formula, symmetry, case, expt., functional, remark, result
Ca1 Nb2 O6, C2/m, -, "Ca1 Nb2 O6 (fersmite, Pbcn): density 4.79 g/cm³ (natural mineral, about 6 wt% rare-earth oxides and 2 wt% TiO2)", r²SCAN, -, G-modulus 51.8 GPa; elastic modulus (E) 133 GPa; Poisson's ratio σ 0.28; density 4.31 g/cm^3; bulk modulus B 98.9 GPa; A^U 0.92
Al2 Hg1 S4, I-4, -, -, r²SCAN, -, constant-volume specific heat capacity at 298 K 0.394 J/(g K)
thiospinel CoRh2S4, Fd-3m, "(110) surface, ending in S over Rh, from the bulk band edges", -, r²SCAN, -, VBM depth below vacuum 5.4 eV
Heusler TmPd2In, -, -, -, r²SCAN, -, intrinsic resistivity at 300 K 17 uOhm cm
Ho2MgSe4, Fd-3m, -, -, r2SCAN+rVV10, 4f levels left out, theoretical minimum direct band gap 1.76 eV
As2 La1 Sb1, Cm, -, -, r2SCAN+rVV10, -, solar energy absorption of an opaque layer 50 %; visible light transmittance of a 10 nm film 22 %; width of the photon-energy range with hyperbolic dispersion 0.00 eV; average interband ε₂ between 800 and 2500 nm 18
Mg(NO3)2·2H2O, P21/c, holes, -, r2SCAN+SOC, "The holes are so heavy that they may hop rather than move in bands, which the calculation assumes", absolute Seebeck coefficient S(T = 900 K) at doping level N = 1e+18 cm⁻³ 870 μV/K; absolute Seebeck coefficient S(T = 900 K) at doping level N = 1e+19 cm⁻³ 671 μV/K; absolute Seebeck coefficient S(T = 900 K) at doping level N = 1e+20 cm⁻³ 473 μV/K; absolute Seebeck coefficient S(T = 900 K) at doping level N = 1e+21 cm⁻³ 273 μV/K
CsAg(NO3)2, C2/m, -, -, r²SCAN, -, d_NN(N–O) 1.24 angstrom; d_NN(Ag–O) 2.29 angstrom; d_NN(Cs–O) 3.12 angstrom